Computed values

Al3 Cu1 Ni4 (Im-3m, cubic) by DFT (PBE) → net magnetic moment per formula unit 0.00 μB
Hf1 N1 Ti3 (Pm, monoclinic) by r2SCAN meta-GGA → net magnetic moment per formula unit 0.00 μB
Ge1 Mn1 (P213, cubic) by DFT (PBEsol) (remark: other calculations of this phase find no net moment) → net magnetic moment per formula unit 1.87 μB
MgPtSi6 (R-3) by r2SCAN meta-GGA → net magnetic moment per formula unit 0.00 μB
Au1 In1 Sn2 Te8 Zn2 (C2/m, monoclinic) by r²SCAN+rVV10 → net magnetic moment per formula unit 0.00 μB
As1 Mn1 Pd1 (F-43m, cubic) by DFT (PBE) → net magnetic moment per formula unit 4.07 μB
Al1 Er2 Rh2 (Immm, orthorhombic) by r2SCAN meta-GGA (remark: 4f moments left out) → net magnetic moment per formula unit 0.00 μB
Cu2 Fe1 Pd3 (P4/mmm, tetragonal) by BLYP → net magnetic moment per formula unit 3.83 μB
Bi1 O3 V1 (P21/c, monoclinic) by r²SCAN+U → net magnetic moment per formula unit 0.00 μB
Co2 Ni1 S4 (P4122, tetragonal) by r2SCAN meta-GGA → net magnetic moment per formula unit 1.66 μB
Co2 Nb1 Pt1 (Fm-3m, cubic) by r2SCAN meta-GGA (remark: another spin order may be lower) → net magnetic moment per formula unit 3.56 μB
In3 K1 Se4 Te2 Tl2 (I4/mcm, tetragonal) by r²SCAN+rVV10 → net magnetic moment per formula unit 0.00 μB
Au3 Cu1 Pa2 (Fmmm, orthorhombic) by r2SCAN meta-GGA (remark: the magnetic order is undecided) → net magnetic moment per formula unit 0.01 μB
Ba1 Cr1 O6 Te1 (C2, monoclinic) by r²SCAN+U → net magnetic moment per formula unit 0.00 μB
Ba2 Bi2 O7 Rb1 (I4/mmm, tetragonal) by r2SCAN meta-GGA → net magnetic moment per formula unit 0.00 μB
Co1 Pd3 (Pnma, orthorhombic) by r2SCAN meta-GGA → net magnetic moment per formula unit 3.06 μB
Pb3Ti2O7 (I4/mmm) by r²SCAN+rVV10 → net magnetic moment per formula unit 0.00 μB
Cl7 Mo3 (C2/m, monoclinic) by r²SCAN+U+rVV10 → net magnetic moment per formula unit 0.00 μB
Ba3Ir2O9 (R-3c) by r2SCAN meta-GGA → net magnetic moment per formula unit 0.00 μB
N4 Si2 Zr1 (I-4, tetragonal) by r2SCAN meta-GGA → net magnetic moment per formula unit 0.00 μB
Au2 C2 Fe1 Mn3 (Pm, monoclinic) by r²SCAN+rVV10 (remark: another spin order may be lower) → net magnetic moment per formula unit 10.29 μB
Au1 Ge1 Li2 Te4 (I-42m, tetragonal) by r²SCAN+rVV10 → net magnetic moment per formula unit 0.00 μB
Ge2 O5 Rb2 (R32, rhombohedral) by r2SCAN meta-GGA → net magnetic moment per formula unit 0.00 μB
O20 Pt1 Ti9 (P21212, orthorhombic) by r2SCAN meta-GGA → net magnetic moment per formula unit 0.00 μB
AlVO4 (C2/m) by r²SCAN+rVV10 → net magnetic moment per formula unit 0.00 μB
Ca1 H1 La1 N2 (P63mc, hexagonal) by DFT (PBEsol) → net magnetic moment per formula unit 0.00 μB
CsCl-type FeAl by r²SCAN+D3 (remark: in its own antiferromagnetic order) → net magnetic moment per formula unit 0.00 μB
Fe3 Ru1 Sn4 (R3, rhombohedral) by DFT (PBE) (remark: another spin order may be lower) → net magnetic moment per formula unit 5.13 μB
Pb2HfO4 (I4/mmm) by HSE06 hybrid DFT → net magnetic moment per formula unit 0.00 μB
La3 Si2 Zn3 (Cmcm, orthorhombic) by r2SCAN meta-GGA → net magnetic moment per formula unit 0.00 μB
Ga2 Ge4 Mo3 (Fdd2, orthorhombic) by r²SCAN+rVV10 (remark: the magnetic order is undecided) → net magnetic moment per formula unit 1.08 μB
H1 I5 O2 P2 (P1, triclinic) by r²SCAN+D4 → net magnetic moment per formula unit 0.00 μB